chalcopyrite ZnSnAs$_2$, uniaxially strained by -2.4% along [001], zero transverse strain
functional: r²SCAN
calculated min. direct gap: 0.374 eV
lab value: unstrained ZnSnAs2 (I-42d): band gap 0.7 eV

ordered Rb$_{1.5}$Li$_{1.5}$Sb (space group R$\bar{3}$m)
functional: r²SCAN+rVV10
electron effective mass: 0.21 m₀

NiSeO$_3$ (space group Pnma)
functional: r²SCAN+U
vib. free energy (50 K): 67 meV/atom
vib. free energy (100 K): 66 meV/atom
vib. free energy (200 K): 58 meV/atom
vib. free energy (298 K): 42 meV/atom
vib. free energy (600 K): -43 meV/atom
vib. free energy (1000 K): -210 meV/atom

CaMg$_2$N$_2$ (calcium magnesium nitride) (space group P$\bar{3}$m1)
functional: r²SCAN
percent change in lattice parameter a per 1% change in volume: 0.29
relative change in cell parameter c (%) for a relative volume change of 1%: 0.41

ordered Sn$_{0.25}$Si$_{0.375}$Ge$_{0.375}$ (space group Pm), ε_[001] = +1%, uniaxial
functional: GFN1-xTB (tight binding)
lowest ω$_{opt}$(Γ) (< 0 if imaginary): 33.78 cm-1

cubic CuI(110)/InGaAs$_2$(112) [zincblende (110)] heterojunction, lattice match 2
functional: r²SCAN+rVV10
remark: not checked against measurements
valence band lineup (CuI measured from InGaAs$_2$): 0.22 eV
conduction band lineup (CuI measured from InGaAs$_2$): 1.52 eV

KMnF3 (space group Pnma)
functional: r²SCAN+U
Néel point: 82 K
mean-field transition temperature T$_{MF}$: 116 K
Curie-Weiss temperature θ$_{CW}$: -125 K
spin-wave bandwidth: 12 meV
highest magnon speed: 4.4 km/s
lab value: Néel temperature 88 K; KMnF3 (Pm-3m): Curie-Weiss temperature -158 K

Na$_2$SO$_3$ (space group P$\bar{3}$)
functional: rVV10
heat of formation: -1.77 eV atom⁻¹
lab value: formation enthalpy -263.1 kcal/mol, or -1.902 eV/atom (298 K)

intermetallic Ta$_3$Nb$_2$Fe (space group Cmmm), AFM, alternating (010) planes
functional: r²SCAN
atomic volume: 16.9 Å³/atom

ScCo5 (space group F-43m)
functional: r²SCAN
V$_{zz}$ at the Sc nucleus: 0.00 ×10²¹ V/m²

IrSi$_3$ (iridium silicide) (space group P6$_3$mc)
functional: HSE06
total magnetic moment per atom: 0.06 μ_B/atom

PdSeO$_3$ (space group P2$_1$/m)
functional: r²SCAN+rVV10
single-crystal elastic constant C46: -4.9 GPa